{"compound": "Ca6NiCu5As6", "space_group": "P-62m", "system": "(10-12) surface, no spin", "method": "DFT-r2SCAN", "WF [eV]": 3.45}
{"compound": "CoSrSi", "space_group": "P4/nmm", "system": "(100)-oriented surface, film thickness 9.7 Å", "method": "mBEEF", "WF [eV]": 3.21}
{"compound": "Fe5Ge", "space_group": "P-3m1", "system": "(01-11)-oriented surface", "method": "DFT-r2SCAN", "WF [eV]": 3.97}
{"compound": "Y3ScIn4", "system": "(110) film, about 10 Å thick, with Ga for the outermost In", "method": "DFT-r2SCAN", "WF [eV]": 3.44}
{"compound": "La2Ca2Li12Te3", "space_group": "R-3m", "system": "(10-14)-oriented surface", "method": "DFT-r2SCAN", "WF [eV]": 2.77}
{"compound": "IrRh3La2", "space_group": "R-3m", "system": "(01-12)-oriented surface, top layer RhIr, then La", "method": "DFT-r2SCAN", "WF [eV]": 3.97}